First-principles data

Q: What does r²SCAN give for C6 Mo1 Ti5 in C2/m?
A: The stiffness matrix element C44 is 215 GPa, the stiffness matrix element C55 is 214 GPa, the stiffness matrix element C66 is 206 GPa, the stiffness matrix element C15 is -12.6 GPa, the stiffness matrix element C25 is 13.1 GPa and the stiffness matrix element C35 is -0.5 GPa.

Q: What does r²SCAN give for In4 Pt4 Sr3 in Immm?
A: The stiffness matrix element C44 is 22.1 GPa, the stiffness matrix element C55 is 20.8 GPa and the stiffness matrix element C66 is 56.6 GPa.

Task: estimate the r²SCAN result for Cu1 Fe3 in Cmmm.
Answer: stiffness matrix element C11 215 GPa, stiffness matrix element C12 165 GPa, stiffness matrix element C13 131 GPa, stiffness matrix element C22 307 GPa, stiffness matrix element C23 57.4 GPa and stiffness matrix element C33 309 GPa

Task: estimate the r²SCAN+rVV10 result for Al2 Br6 I2 Pb1 in C2/m.
Answer: stiffness matrix element C46 -2.4 GPa

Q: What does r²SCAN give for Cr1 Nb2 Sb5 Ti8 in I422?
A: The stiffness matrix element C11 is 239 GPa, the stiffness matrix element C12 is 91.6 GPa, the stiffness matrix element C13 is 63.1 GPa, the stiffness matrix element C33 is 204 GPa, the stiffness matrix element C44 is 46.4 GPa and the stiffness matrix element C66 is 80.0 GPa.

Q: What does r²SCAN give for Co6 Ga5 Mg1 in Immm?
A: The stiffness matrix element C44 is 120 GPa, the stiffness matrix element C55 is 65.8 GPa and the stiffness matrix element C66 is 118 GPa.

Q: What does r²SCAN give for beta-lithium arsenate?
A: The stiffness matrix element C44 is 36.6 GPa, the stiffness matrix element C55 is 43.5 GPa and the stiffness matrix element C66 is 40.4 GPa.

Q: What does r²SCAN give for thorium digermanide (ThGe₂) in Cmmm?
A: The stiffness matrix element C44 is 61.4 GPa, the stiffness matrix element C55 is 62.0 GPa and the stiffness matrix element C66 is 77.5 GPa.